| formula | symmetry | method | remark | result |
|---|---|---|---|---|
| Na2ZnGeTe4 | I-4 | r2SCAN | - | unit cell volume 538.1 Å³; number of formula units Z 2 |
| CaNiPN | P4/nmm | r2SCAN | - | unit cell volume (Z = 2) 107.5 Å³ |
| ThSbTe | P4/nmm | vdW-DF-cx | - | unit-cell volume 175.1 Å³; number of formula units Z 2 |
| magnesium molybdenum sulfide (MgMo3S4) | P1 | r2SCAN | - | unit cell volume 289.0 Å³; number of atoms in the cell 16; volume per atom 18.06 Å³ |
| ordered Si0.5Sn0.5 | P6_3mc | PET-OMAD-S (machine-learned potential) | - | unit cell volume 107.5 Å³; number of atoms in the cell 4 |
| Ni-Al compound NiAl | P3m1 | r2SCAN | - | cell volume 74.72 Å³; number of atoms in the cell 6 |
| lithium aluminum selenide (Li3AlSe3) | P1 | r²SCAN+rVV10 | - | unit-cell volume 1156 Å³; number of atoms in the cell 56 |
| Au-In-Sn compound Au4InSn2 | Pbam | PBEsol | - | unit cell volume (14 atoms) 308.8 Å³ |
| W-Co-Ni compound WCo2Ni | P4/mmm | PBEsol | - | cell volume V 45.08 Å³; number of atoms in the cell 4; volume per atom 11.27 Å³ |
| W2Ru5Co | Amm2 | PBEsol | - | unit-cell volume 215.6 Å³; number of atoms in the cell 16 |
| W-Mo compound W3Mo2 | Fmmm | PET-OMAD-S (machine-learned potential) | - | unit cell volume 311.3 Å³; number of formula units Z 4; volume per atom 15.57 Å³ |
| rubidium mercury titanium sulfide (Rb2HgTiS4) | Fddd | r²SCAN+rVV10 | - | unit cell volume (64 atoms) 1860 Å³; volume per atom 29.06 Å³ |
| LaGaO3 | Pm-3m | MACE-MPA-0 (machine-learned potential) | - | unit cell volume (5 atoms) 59.86 Å³ |
| wurtzite MgSe | P63mc | MACE-MPA-0 (machine-learned potential) | - | unit cell volume 108.5 Å³; number of atoms in the cell 4 |
| yttrium telluride (Y2Te3) | C2/m | r²SCAN+rVV10 | - | unit cell volume 700.6 Å³; number of formula units Z 4; volume per atom 35.03 Å³ |
| U-Pd-In compound U2Pd2In | P4/mbm | r2SCAN | - | cell volume 228.0 Å³; number of formula units Z 2 |
| palladium gold oxide (PdAu2O4) | Cmmm | PBEsol | - | volume of the unit cell 205.0 Å³; number of formula units Z 2 |
| gallium arsenide (GaAs) | - | vdW-DF-cx | - | unit cell volume (8 atoms) 182.6 Å³ |
| cobalt aluminum boride (CoAlB) | Pmmm | r2SCAN | - | conventional cell volume (12 atoms) 116.2 Å³; volume per atom 9.680 Å³ |
| Ir2Na2Rb3KBr12 | Cm | PBEsol | - | unit cell volume (40 atoms) 1304 Å³; volume per atom 32.59 Å³ |
| lanthanum nickel iridium silicide (La2NiIrSi2) | Imm2 | r²SCAN+rVV10 | - | conventional cell volume 250.6 Å³; number of formula units Z 2 |
| alpha-cristobalite SiO2 | - | PBEsol | - | volume of the unit cell (12 atoms) 177.6 Å³ |
| Tl2LiAsBr6 | R-3 | r²SCAN+rVV10 | - | volume of the conventional unit cell (hexagonal axes) 865.8 Å³; number of formula units Z 3; volume per atom 28.86 Å³ |
| scandium hafnium iron telluride (Sc3Hf3FeTe2) | Amm2 | MACE-MPA-0 (machine-learned potential) | - | cell volume 386.2 Å³; number of formula units Z 2 |
| ThCo3 | R-3m | r2SCAN | - | conventional cell volume (hexagonal axes) 546.8 Å³; number of formula units Z 9 |
| Mg-Au-Bi compound Mg6AuBi2 | P-62m | r2SCAN | - | cell volume (Z = 1) 210.3 Å³ |
| Hf3Nb5C2N6 | Amm2 | PBE | - | unit cell volume 362.1 Å³; number of atoms in the cell 32 |
| lithium bismuth palladium oxide (LiBiPd2O4) | P4/nmm | r2SCAN | - | unit cell volume (Z = 2) 208.2 Å³; volume per atom 13.01 Å³ |
| strontium ruthenium indium oxide (Sr2RuInO6) | Fm-3m | PBEsol | not the ground state | cell volume V 521.4 Å³; number of formula units Z 4 |
| palladium manganese germanide (Pd2MnGe) | P6_3/mmc | r2SCAN | - | unit cell volume (Z = 2) 128.4 Å³; volume per atom 16.05 Å³ |
| rubidium selenide (Rb2Se3) | Cmc2_1 | r²SCAN+rVV10 | - | unit-cell volume (20 atoms) 660.6 Å³ |
| lead sulfide (PbS) | I4/mmm | rev-vdW-DF2 | - | cell volume 106.5 Å³; number of atoms in the cell 4 |